First-principles data

At the MACE-MPA-0 (machine-learned potential) level, Al5Sb4As (I-4) shows a volume of the unit cell of 568.6 Å³ and a number of formula units Z of 2. According to revTPSS, the Mn-Ga compound MnGa4 (Im-3m) has a cell volume (Z = 2) of 168.8 Å³. At the HSE06 hybrid DFT level, La4Ga3 (R-3) shows a volume of the unit cell (hexagonal axes) of 1189 Å³ and a number of atoms in the cell of 42. At the r2SCAN meta-GGA level, the Au-Al-Sn compound Au6Al2Sn (C2/m) shows a volume of the conventional unit cell of 341.1 Å³ and a number of atoms in the cell of 18. According to r2SCAN meta-GGA, indium aluminum phosphide (In2Al5P7) (R3m) has a unit cell volume (hexagonal axes) of 921.9 Å³ and a number of atoms in the cell of 42. According to HSE06 hybrid DFT, the W-Mo-Cr compound WMo2Cr (P4mm) has a unit cell volume (Z = 1) of 58.09 Å³. At the r2SCAN meta-GGA level, sodium indium fluoride (NaIn3F6) (Fm-3m) shows a cell volume of 646.0 Å³ and a number of formula units Z of 4. At the r2SCAN meta-GGA level, K5H3S5O14 (C2/m) shows a unit cell volume (108 atoms) of 1710 Å³ and a volume per atom of 15.83 Å³.